Simulation summary

Within r²SCAN+rVV10, monoclinic Rb2CrP2 (C2/m) is found to have an energy lowering from the most stable collinear to a non-collinear spin structure of 0.0 meV per magnetic atom, an energy lowering due to spin noncollinearity with the structure frozen of 0.0 meV per magnetic atom, an energy lowering from the most stable planar or collinear to a non-coplanar spin structure of 0.0 meV per magnetic atom, an energy gain of the lowest magnetic state found (collinear or noncollinear) over the trial's own order of 0.0 meV per magnetic atom, a m_net per magnetic atom (spins free to rotate) of 0.00 μ_B and a magnetization allowing for noncollinear spins of 0.00 T.